DFT results

With DFT-r2SCAN, we obtain for the (01-12) Al3 Ni1 Zr2 surface in No. 166 (outermost layer half a plane of Zr, subsurface NiAl) a work function Φ of 3.7 eV.
With DFT-r2SCAN, we obtain for Ba1 Ce1 N6 W2 in No. 38 an average Bader volume of Ba of 21.6 Å³, an average Bader volume of Ce of 16.9 Å³, an average Bader volume of W of 10.6 Å³ and an average Bader volume of N of 13.5 Å³.
Calculations on GdH3 in P-3c1 with DFT-r2SCAN yield a mean net atomic charge of Gd from Bader analysis of 1.87 e and a mean net atomic charge of H from Bader analysis of -0.62 e.
Calculations on C1 Ge2 Si4 Sn1 in No. 6 (+2% biaxial strain in the (001) plane) with DFT (LDA) yield an atomic volume of 19 Å³ per atom.
With rVV10, we obtain for 1T-SiTe2 in P-3m1 (+2.4% biaxial strain in the (0001) plane) an electronic density of states near the Fermi level (within about 0.2 eV) of 0.600 states/eV per atom, a ⟨vF⟩ of 4.207 10⁵ m/s, a strain energy Es of 9.672 meV per atom and an avg. in-plane stress (+ = tension) of 1.763 GPa.
With r2SCAN+rVV10, we obtain for a PtGeSe (010)/SiC (100) (F-43m) junction a shortest interatomic distance across the interface of 2.06 Å and an interfacial dipole shift of -0.919 eV.
With DFT-PBEsol, we obtain for N3 Nb1 Ta2 in No. 194 a lowest optical phonon frequency at Γ (imaginary shown as negative) of 78.21 cm-1, a phonon-limited in-plane resistivity ρab at 300 K of 16.25 uOhm cm, a ρph(300 K) along c of 22.65 uOhm cm, an electron-phonon coupling constant λ of 0.324 and an electron MFP at 300 K of 10.34 nm.
With BEEF-vdW, we obtain for L21 Co2TiGa a spin moment at the Co site of 0.67 μB.
With r2SCAN+rVV10 with HSE06 band edges, we obtain for Y on Cd's site in CdIn4As4S in R3m (in the growth that favours it most) a formation energy (charge +1, Fermi level at VBM) of 0.77 eV and a formation energy (charge 0, Fermi level at VBM) of 1.24 eV.
With DFT-r2SCAN, we obtain for Mo3P (trimolybdenum phosphide) in No. 121 a temperature coefficient of resistivity at 300 K of 0.37 % per K, an electrical resistivity at 77 K of 21 uOhm cm, a resistivity of a 8 nm nanowire along the most favorable of the three axes at 300 K of 130 uOhm cm, a current-weighted electron mean free path at 300 K of 1.4 nm, a Drude relaxation time at 300 K of 4.6 fs and an electron thermal conductivity ke at 300 K (WF law) of 4.9 W/(m·K).
With DFT-r2SCAN, we obtain for As2 S2 Sr5 in No. 115 a crystal density of 3.89 g cm⁻³, an energy above the convex hull of competing phases of 69 meV per atom and a cohesive energy of 4.07 eV/atom.
With SevenNet-l3i5+D3(BJ) (machine-learned potential), we obtain for Cu2 Ge1 S3 Te1 Zn1 in No. 8 a lowest optical phonon frequency at Γ (imaginary shown as negative) of 59.09 cm-1.
Calculations on YBr3 (yttrium(III) bromide) in No. 148 with r2SCAN and r2SCAN+rVV10 yield a highest polar LO phonon frequency of 246 cm-1.
Calculations on Ge1 O8 Pb1 Si2 in No. 71 with DFT-PBEsol yield a lowest optical phonon frequency at Γ (imaginary shown as negative) of 91.13 cm-1, an average electronic part of the relative permittivity of 4.659, an average lattice thermal conductivity at 300 K of 7.250 W/(m·K), a lattice thermal conductivity (κxx + κyy + κzz)/3 at 300 K with one isotope per element of 7.309 W/(m·K) and a zero-frequency electronic refractive index (directional average) of 2.159.
With DFT-r2SCAN, we obtain for Nb3 Ru4 Sc1 in No. 47 a calculated Eg of 0.0 eV.
Calculations on Sc6Rh5Ir in Cmmm with DFT-r2SCAN yield a ρλ along the worst axis of 21.3 ×10⁻¹⁶ Ω m².
With r2SCAN+rVV10, we obtain for CsCdSnCl5 in C2/c an E above hull of 93 meV per atom, a cohesive energy of 3.05 eV/atom, a crystal density of 3.35 g cm⁻³ and a formation energy with SOC of -1.526 eV/atom.
Calculations on positive charge carriers (holes) in Ba1 Pt1 S2 in No. 63 with r2SCAN + SOC (remark: The undoped crystal's own electrons and holes change the coefficient by 10 μV/K or more up to 10¹⁹ per cm³ at 300 K, up to 10²⁰ at 600 K and up to 10²⁰ at 900 K, and the second set's often at heavier doping and lower temperature too. Those values, of which some even have their sign reversed, hang on the gap, and on giving electrons and holes the same relaxation time. r2SCAN usually makes a gap too narrow. HSE06 gives these bands a gap of 0.92 eV) yield a thermopower S with 1e+18 carriers/cm³ at 300 K of 252 μV/K, a thermopower S with 1e+19 carriers/cm³ at 300 K of 428 μV/K, a thermopower S with 1e+20 carriers/cm³ at 300 K of 244 μV/K and a thermopower S with 1e+21 carriers/cm³ at 300 K of 69 μV/K.
Calculations on substitutional Br on the Te site (Br_Te) in Nb2 Si1 Te4 in No. 14 (site 4e at 0.12 0.73 0.88) with r2SCAN+rVV10 with HSE06 band edges yield a trap level Et − Ev (+/0) of 0.24 eV and a trap depth Ec − Et (+/0) of 0.14 eV.
With DFT-r2SCAN, we obtain for Fe9 Th1 Zr2 in No. 166 a mean energy for a set of vacant lattice sites of 2.09 eV.
Calculations on Ag3 Pd4 Sc1 in No. 139 with DFT-r2SCAN yield a principal component of the electric field gradient at the scandium site of -0.34 ×10²¹ V/m², a ηQ(Sc) of 0.00, an absolute value of the nuclear quadrupole coupling constant of scandium of 1.81 MHz, a frequency of the uppermost Sc NQR line of 0.388 MHz, a principal component of the electric field gradient at the palladium site of -6.29 ×10²¹ V/m² and a ηQ(Pd) of 0.43.
With r2SCAN with HSE06 band edges, we obtain for substitutional N on the S site (N_S) in Mg2 S1 Se1 in No. 166 (in the growth that favours it most) (remark: further charges may be stable) a formation energy (charge +1, Fermi level at VBM) of 2.72 eV, a formation energy (charge 0, Fermi level at VBM) of 2.32 eV and a formation energy (charge -1, Fermi level at VBM) of 2.50 eV.
Calculations on amorphous Al54Hf26Si12Y8 oxide with DFT-r2SCAN (remark: a learned potential made the glass) yield a DC dielectric constant of 11.4.
Calculations on foordite tin niobate with PBE0 yield a calculated Eg of 3.2 eV. Measurements on it find an optical gap of 2.3 eV (powder, diffuse reflectance).